DFT results

Hf<sub>2</sub>MoSn (P4/mmm, #123)
functional: r²SCAN
C<sub>11</sub>: 204 GPa
C<sub>12</sub>: 129 GPa
C<sub>13</sub>: 106 GPa
C<sub>33</sub>: 213 GPa
C<sub>44</sub>: 75.4 GPa
C<sub>66</sub>: 65.7 GPa

Cl<sub>12</sub>ReTe<sub>2</sub> (P-1, #2)
functional: r²SCAN+rVV10
C<sub>44</sub>: 9.4 GPa
C<sub>55</sub>: 6.7 GPa
C<sub>66</sub>: 4.7 GPa
C<sub>14</sub>: -3.3 GPa
C<sub>15</sub>: -0.7 GPa
C<sub>16</sub>: -0.6 GPa

Cu2HgSiSe4 (Pmn21)
functional: r²SCAN
C<sub>11</sub>: 99.7 GPa
C<sub>12</sub>: 52.4 GPa
C<sub>13</sub>: 43.0 GPa
C<sub>22</sub>: 97.2 GPa
C<sub>23</sub>: 39.7 GPa
C<sub>33</sub>: 127 GPa

Ba<sub>4</sub>SnTe<sub>5</sub> (I4/mmm, #139)
functional: r²SCAN+rVV10
C<sub>11</sub>: 58.8 GPa
C<sub>12</sub>: 34.6 GPa
C<sub>13</sub>: 8.7 GPa
C<sub>33</sub>: 83.5 GPa
C<sub>44</sub>: 10.4 GPa
C<sub>66</sub>: 38.4 GPa

MnPtTe4 (C2/m)
functional: r²SCAN+rVV10
C<sub>11</sub>: 79.7 GPa
C<sub>12</sub>: 18.2 GPa
C<sub>13</sub>: 38.3 GPa
C<sub>22</sub>: 119 GPa
C<sub>23</sub>: 40.4 GPa
C<sub>33</sub>: 69.0 GPa

SrRh2Ge (Cmcm)
functional: r²SCAN
C<sub>11</sub>: 153 GPa
C<sub>12</sub>: 79.6 GPa
C<sub>13</sub>: 69.3 GPa
C<sub>22</sub>: 178 GPa
C<sub>23</sub>: 109 GPa
C<sub>33</sub>: 177 GPa

Y2Pt6Al (C2/m)
functional: r²SCAN
C<sub>46</sub>: -1.1 GPa

AgAuF<sub>6</sub> (P312, #149)
functional: r²SCAN
C<sub>11</sub>: 44.1 GPa
C<sub>12</sub>: 26.8 GPa
C<sub>13</sub>: 39.8 GPa
C<sub>33</sub>: 73.4 GPa
C<sub>44</sub>: 25.0 GPa
C<sub>15</sub>: 7.5 GPa